DFT results

tetragonal AsSiTa (space group P4/nmm, No. 129), mobile holes (h⁺); r²SCAN+SOC (remark: The undoped crystal's own electrons and holes change the coefficient by 10 μV/K or more up to 10²¹ per cm³ at 300 K, up to 10²¹ at 600 K and up to 10²¹ at 900 K, and the second set's often at heavier doping and lower temperature too. Those values hang on the overlap, and on giving electrons and holes the same relaxation time. r2SCAN can close a real gap. HSE06 gives these bands no gap); highest power factor over relaxation time (300 K) 2.4 ×10¹⁰ W/(m K² s); highest power factor over relaxation time (600 K) 3.0 ×10¹⁰ W/(m K² s); highest power factor over relaxation time (900 K) 2.1 ×10¹⁰ W/(m K² s)
cubic Cu3O4P (space group P-43m, No. 215), electrons in the conduction band; r²SCAN+SOC (remark: The undoped crystal's own electrons and holes change the coefficient by 10 μV/K or more up to 10²⁰ per cm³ at 300 K, up to 10²⁰ at 600 K and up to 10²⁰ at 900 K, and the second set's often at heavier doping and lower temperature too. Those values, of which some even have their sign reversed, hang on the overlap, and on giving electrons and holes the same relaxation time. r2SCAN can close a real gap. HSE06 gives these bands a gap of 1.15 eV); highest power factor over relaxation time (300 K) 1.3 ×10¹⁰ W/(m K² s); highest power factor over relaxation time (600 K) 4.4 ×10¹⁰ W/(m K² s); highest power factor over relaxation time (900 K) 8.6 ×10¹⁰ W/(m K² s)
monoclinic AlNbO4 (space group P2/c, No. 13), electrons in the conduction band; HSE06+SOC; highest power factor over relaxation time (300 K) 12 ×10¹⁰ W/(m K² s); highest power factor over relaxation time (600 K) 32 ×10¹⁰ W/(m K² s); highest power factor over relaxation time (900 K) 40 ×10¹⁰ W/(m K² s)
monoclinic BaP3 (space group P21/c, No. 14), electrons in the conduction band; HSE06+SOC; highest power factor over relaxation time (300 K) 26 ×10¹⁰ W/(m K² s); highest power factor over relaxation time (600 K) 47 ×10¹⁰ W/(m K² s); highest power factor over relaxation time (900 K) 57 ×10¹⁰ W/(m K² s)
CsSmS2 (space group R-3m), holes; r²SCAN+SOC; highest power factor over relaxation time (with a coefficient of at least 100 microvolt per K, 300 K) 7.9 ×10¹⁰ W/(m K² s)
monoclinic AlBaNbO5 (space group C2/c, No. 15), mobile holes (h⁺); HSE06+SOC; highest power factor over relaxation time (300 K) 21 ×10¹⁰ W/(m K² s); highest power factor over relaxation time (600 K) 33 ×10¹⁰ W/(m K² s); highest power factor over relaxation time (900 K) 36 ×10¹⁰ W/(m K² s)
SrS3 (space group P-421m), electrons; r²SCAN+SOC; highest power factor over relaxation time (with a coefficient of at least 100 microvolt per K, 300 K) 14 ×10¹⁰ W/(m K² s)
rhombohedral Ba3Lu4O9 (space group R3, No. 146), electrons in the conduction band; r²SCAN+SOC; highest power factor over relaxation time (300 K) 9.0 ×10¹⁰ W/(m K² s); highest power factor over relaxation time (600 K) 14 ×10¹⁰ W/(m K² s); highest power factor over relaxation time (900 K) 16 ×10¹⁰ W/(m K² s)
cubic Ba3O6W (space group Fm-3m, No. 225), mobile holes (h⁺); HSE06+SOC; highest power factor over relaxation time (300 K) 47 ×10¹⁰ W/(m K² s); highest power factor over relaxation time (600 K) 64 ×10¹⁰ W/(m K² s); highest power factor over relaxation time (900 K) 69 ×10¹⁰ W/(m K² s)
RbLuSe2 (space group R-3m), electrons; HSE06+SOC; highest power factor over relaxation time (300 K) 12 ×10¹⁰ W/(m K² s); highest power factor over relaxation time (600 K) 34 ×10¹⁰ W/(m K² s); highest power factor over relaxation time (900 K) 60 ×10¹⁰ W/(m K² s)
defect chalcopyrite Ga2Se4Zn (space group I-4, No. 82), mobile holes (h⁺); r²SCAN+SOC; highest power factor over relaxation time (300 K) 9.3 ×10¹⁰ W/(m K² s); highest power factor over relaxation time (600 K) 31 ×10¹⁰ W/(m K² s); highest power factor over relaxation time (900 K) 54 ×10¹⁰ W/(m K² s)
ZnBeSi2N4 (space group I-4), holes; r²SCAN+SOC; highest power factor over relaxation time (300 K) 23 ×10¹⁰ W/(m K² s); highest power factor over relaxation time (600 K) 55 ×10¹⁰ W/(m K² s); highest power factor over relaxation time (900 K) 69 ×10¹⁰ W/(m K² s)
CaCuScTe2Se (space group Cmcm), electrons; HSE06+SOC; highest power factor over relaxation time (300 K) 3.4 ×10¹⁰ W/(m K² s); highest power factor over relaxation time (600 K) 11 ×10¹⁰ W/(m K² s); highest power factor over relaxation time (900 K) 20 ×10¹⁰ W/(m K² s)
orthorhombic Mg2O3Sr (space group Immm, No. 71), electrons in the conduction band; r²SCAN+SOC; highest power factor over relaxation time (with a coefficient of at least 100 microvolt per K, 300 K) 2.7 ×10¹⁰ W/(m K² s); highest power factor over relaxation time (with a coefficient of at least 100 microvolt per K, 600 K) 8.8 ×10¹⁰ W/(m K² s); highest power factor over relaxation time (with a coefficient of at least 100 microvolt per K, 900 K) 22 ×10¹⁰ W/(m K² s)
triclinic K2ZnCr4O14·2H2O (space group P-1, No. 2), electrons in the conduction band; HSE06+SOC (remark: The electrons are so heavy that they may hop rather than move in bands, which the calculation assumes); highest power factor over relaxation time (300 K) 3.5 ×10¹⁰ W/(m K² s); highest power factor over relaxation time (600 K) 3.4 ×10¹⁰ W/(m K² s); highest power factor over relaxation time (900 K) 3.2 ×10¹⁰ W/(m K² s)
tetragonal Ag2F6Ti (space group P42/mnm, No. 136), mobile holes (h⁺); HSE06+SOC (remark: The holes are so heavy that they may hop rather than move in bands, which the calculation assumes); highest power factor over relaxation time (300 K) 9.3 ×10¹⁰ W/(m K² s); highest power factor over relaxation time (600 K) 10 ×10¹⁰ W/(m K² s); highest power factor over relaxation time (900 K) 9.6 ×10¹⁰ W/(m K² s)
monoclinic AsCu3S2Se2 (space group C2, No. 5), electrons in the conduction band; r²SCAN+SOC (remark: The undoped crystal's own electrons and holes change the coefficient by 10 μV/K or more up to 10²⁰ per cm³ at 300 K, up to 10²¹ at 600 K and up to 10²¹ at 900 K, and the second set's often at heavier doping and lower temperature too. Those values, of which some even have their sign reversed, hang on the overlap, and on giving electrons and holes the same relaxation time. r2SCAN can close a real gap. HSE06 gives these bands a gap of 0.21 eV); highest power factor over relaxation time (300 K) 2.1 ×10¹⁰ W/(m K² s); highest power factor over relaxation time (600 K) 4.3 ×10¹⁰ W/(m K² s); highest power factor over relaxation time (900 K) 2.2 ×10¹⁰ W/(m K² s)
monoclinic O2Se2SnSr2 (space group C2/m, No. 12), electrons in the conduction band; HSE06+SOC; highest power factor over relaxation time (300 K) 14 ×10¹⁰ W/(m K² s); highest power factor over relaxation time (600 K) 37 ×10¹⁰ W/(m K² s); highest power factor over relaxation time (900 K) 58 ×10¹⁰ W/(m K² s)
monoclinic CaF5Rh (space group C2/c, No. 15), electrons in the conduction band; HSE06+SOC; highest power factor over relaxation time (300 K) 26 ×10¹⁰ W/(m K² s); highest power factor over relaxation time (600 K) 45 ×10¹⁰ W/(m K² s); highest power factor over relaxation time (900 K) 57 ×10¹⁰ W/(m K² s)
Cs2NaAsO4 (space group P21/m), electrons; r²SCAN+SOC; highest power factor over relaxation time (300 K) 2.7 ×10¹⁰ W/(m K² s); highest power factor over relaxation time (600 K) 7.3 ×10¹⁰ W/(m K² s); highest power factor over relaxation time (900 K) 13 ×10¹⁰ W/(m K² s)
trigonal Al2O6W (space group P-31m, No. 162), mobile holes (h⁺); r²SCAN+SOC; highest power factor over relaxation time (300 K) 14 ×10¹⁰ W/(m K² s); highest power factor over relaxation time (600 K) 44 ×10¹⁰ W/(m K² s); highest power factor over relaxation time (900 K) 69 ×10¹⁰ W/(m K² s)
orthorhombic MgS4Ta2 (space group Imm2, No. 44), mobile holes (h⁺); r²SCAN+SOC (remark: The undoped crystal's own electrons and holes change the coefficient by 10 μV/K or more up to 10¹⁸ per cm³ at 300 K, up to 10¹⁹ at 600 K and up to 10²⁰ at 900 K, and the second set's often at heavier doping and lower temperature too. Those values, of which some even have their sign reversed, hang on the gap, and on giving electrons and holes the same relaxation time. r2SCAN usually makes a gap too narrow. HSE06 gives these bands a gap of 0.48 eV); highest power factor over relaxation time (300 K) 4.4 ×10¹⁰ W/(m K² s); highest power factor over relaxation time (600 K) 16 ×10¹⁰ W/(m K² s); highest power factor over relaxation time (900 K) 32 ×10¹⁰ W/(m K² s)
MgMoO4 (space group C2/c), electrons; r²SCAN+SOC; highest power factor over relaxation time (300 K) 6.7 ×10¹⁰ W/(m K² s); highest power factor over relaxation time (600 K) 15 ×10¹⁰ W/(m K² s); highest power factor over relaxation time (900 K) 19 ×10¹⁰ W/(m K² s)
orthorhombic F6GaIn3 (space group Fmmm, No. 69), electrons in the conduction band; HSE06+SOC; highest power factor over relaxation time (300 K) 18 ×10¹⁰ W/(m K² s); highest power factor over relaxation time (600 K) 48 ×10¹⁰ W/(m K² s); highest power factor over relaxation time (900 K) 74 ×10¹⁰ W/(m K² s)